Q: What does a dielectric-dependent hybrid with spin–orbit coupling give for a LaLuO3/SrHfO3 heterostructure, pseudomorphic on SrHfO3(001)?
A: The ΔEv (first layer relative to the second layer) is 0.858 eV, the theoretical bandgap of the first layer is 6.587 eV and the theoretical bandgap of the second layer is 6.437 eV.

Task: estimate the a dielectric-dependent hybrid with spin–orbit coupling result for a β-Ga1.75In0.25O3/β-Al0.25In0.5Ga1.25O3 heterostructure, pseudomorphic on β-Ga2O3(010) (remark: this method failed a lab check: barrier for holes).
Answer: ΔEv (first layer relative to the second layer) -0.170 eV

Q: What does HSE06 with spin–orbit coupling give for In0.75Al0.25As0.3125P0.125Sb0.5625/Cd0.75Mg0.25Te on MgSe0.1875Te0.8125(110)?
A: The ΔEv (first layer relative to the second layer) is 0.546 eV, the theoretical bandgap of the first layer is 0.211 eV and the theoretical bandgap of the second layer is 1.63 eV.

Q: What does a dielectric-dependent hybrid with spin–orbit coupling give for a La0.5Bi0.5Sc0.25Lu0.75O3/SrSn0.25Zr0.75O3 heterostructure, pseudomorphic on SrSn0.25Zr0.75O3(001)?
A: The ΔEv (first layer relative to the second layer) is 1.195 eV, the theoretical bandgap of the first layer is 3.934 eV and the theoretical bandgap of the second layer is 6.239 eV.

Task: estimate the a dielectric-dependent hybrid with spin–orbit coupling result for an Ag0.5Na0.5SbO3/LaAlO3 heterostructure, pseudomorphic on LaAlO3(001).
Answer: ΔEv (first layer relative to the second layer) 0.711 eV, theoretical bandgap of the first layer 1.745 eV and theoretical bandgap of the second layer 5.680 eV

Task: estimate the a dielectric-dependent hybrid with spin–orbit coupling result for a β-Ga2O3/β-Al1.25In0.25Ga0.5O3 heterostructure, pseudomorphic on β-Ga2O3(−201) (remark: this method failed a lab check: barrier for holes).
Answer: ΔEv (first layer relative to the second layer) 0.130 eV

Task: estimate the HSE06 with spin–orbit coupling result for In0.4375Al0.5625As0.0625P0.9375/In0.0625Al0.875Ga0.0625As on GaAs(001).
Answer: ΔEv (first layer relative to the second layer) -0.300 eV, theoretical bandgap of the first layer 2.147 eV and theoretical bandgap of the second layer 1.917 eV

Task: estimate the a dielectric-dependent hybrid with spin–orbit coupling result for a PbSnO3/SrTi0.75Hf0.25O3 heterostructure, pseudomorphic on SrTi0.75Hf0.25O3(001).
Answer: ΔEv (first layer relative to the second layer) 0.552 eV, theoretical bandgap of the first layer 3.231 eV and theoretical bandgap of the second layer 3.691 eV

Q: What does HSE06 with spin–orbit coupling give for GaSb/Cd0.9375Mg0.0625Se on GaSb(110)?
A: The ΔEv (first layer relative to the second layer) is 1.55 eV, the theoretical bandgap of the first layer is 0.593 eV and the theoretical bandgap of the second layer is 1.50 eV.

Q: What does a dielectric-dependent hybrid with spin–orbit coupling give for a SrSn0.75Zr0.25O3/LaIn0.25Al0.75O3 heterostructure, pseudomorphic on KTaO3(001)?
A: The ΔEv (first layer relative to the second layer) is -0.753 eV, the theoretical bandgap of the first layer is 5.602 eV and the theoretical bandgap of the second layer is 6.165 eV.

Task: estimate the HSE06 with spin–orbit coupling result for In0.3125Al0.6875As0.3125P0.6875/GaAs on GaAs(110).
Answer: ΔEv (first layer relative to the second layer) -0.675 eV, theoretical bandgap of the first layer 2.044 eV and theoretical bandgap of the second layer 1.304 eV

Task: estimate the HSE06 with spin–orbit coupling result for a GaN/Al0.75In0.25N heterostructure, pseudomorphic on GaN(10−10) (remark: this method failed a lab check: barrier for holes).
Answer: ΔEv (first layer relative to the second layer) 0.287 eV